Task: estimate the MACE-MPA-0 (machine-learned potential) result for YNi2Ga2C (space group P4/mmm).
Answer: cell volume 84.18 Å³ and number of formula units Z 1

Task: estimate the DFT (PBEsol) result for Ti3In (space group Pm-3n).
Answer: conventional cell volume 139.0 Å³ and number of atoms in the cell 8

Q: What does PET-OMAD-S (machine-learned potential) give for Au7Ag2In2 (space group C2/m)?
A: The unit cell volume is 410.2 Å³, the number of atoms in the cell is 22 and the volume per atom is 18.64 Å³.

Task: estimate the r2SCAN+rVV10 result for C16H23NO8 (space group P1).
Answer: cell volume 404.6 Å³, number of formula units Z 1 and volume per atom 8.430 Å³

Task: estimate the BEEF-vdW result for GaBi3 (space group Pm-3m).
Answer: unit-cell volume 123.4 Å³ and number of atoms in the cell 4

Task: estimate the PET-OMat-S (machine-learned potential) result for alpha2-Ti3Ga.
Answer: cell volume 130.9 Å³ and number of atoms in the cell 8

Task: estimate the rev-vdW-DF2 result for Heusler ScPd2Sn.
Answer: unit cell volume (Z = 4) 287.2 Å³ and volume per atom 17.95 Å³

Task: estimate the DFT (r2SCAN) result for Zr4Cu3PdAl4 (space group P2/m).
Answer: unit cell volume (Z = 1) 197.7 Å³

Task: estimate the DFT (r2SCAN) result for Zr4NiBi2 (space group I4/mcm).
Answer: cell volume V 646.8 Å³ and number of atoms in the cell 28

Task: estimate the DFT (PBEsol) result for Ti3VO6 (space group R3).
Answer: cell volume (hexagonal axes, 30 atoms) 300.8 Å³

Q: What does DFT (PBEsol) give for ordered Ti0.75Hf0.25C (space group Cmmm)?
A: The unit cell volume (16 atoms) is 168.3 Å³.

Task: estimate the DFT (r2SCAN) result for NaZnP (space group P4/nmm).
Answer: unit cell volume (6 atoms) 111.5 Å³

Task: estimate the r2SCAN+D3(BJ) result for LiAg2PS4 (space group I-42m).
Answer: unit cell volume (16 atoms) 331.2 Å³

Q: What does PET-OMat-S (machine-learned potential) give for Cs4RbKP2 (space group P-62m)?
A: The cell volume is 1076 Å³ and the number of formula units Z is 3.

Q: What does MACE-MPA-0 (machine-learned potential) give for NiAu (space group R-3m)?
A: The conventional cell volume (hexagonal axes, Z = 3) is 88.52 Å³.

Task: estimate the PET-OMat-S (machine-learned potential) result for Zr8Co2NiPt (space group P422).
Answer: cell volume (12 atoms) 227.7 Å³

Task: estimate the DFT (PBEsol) result for MgCdPb2Sb4 (space group I-4).
Answer: cell volume 573.6 Å³ and number of formula units Z 2

Q: What does PET-OMAD-S (machine-learned potential) give for LaZr8 (space group I4/mmm)?
A: The volume of the unit cell (Z = 2) is 418.6 Å³.

Q: What does DFT (PBE) give for Dy2MnCu6Zn3 (space group P2/m)?
A: The unit cell volume is 189.8 Å³ and the number of formula units Z is 1.

Q: What does DFT (r2SCAN) give for Mg2Sn(CN2)N2 (space group P-3m1)?
A: The unit cell volume (8 atoms) is 87.28 Å³.

Q: What does DFT (r2SCAN) give for SbO2F (space group Cc)?
A: The unit cell volume (16 atoms) is 200.6 Å³ and the volume per atom is 12.54 Å³.

Q: What does DFT (r2SCAN) give for MgIr2 (space group C2/m)?
A: The unit cell volume is 178.1 Å³ and the number of atoms in the cell is 12.

Task: estimate the PET-OMAD-S (machine-learned potential) result for La2Ir5PtCd (space group Cm).
Answer: unit cell volume (18 atoms) 344.1 Å³ and volume per atom 19.11 Å³

Task: estimate the DFT (PBE) result for PbHgSe2 (space group P3m1).
Answer: unit cell volume 141.0 Å³, number of atoms in the cell 4 and volume per atom 35.24 Å³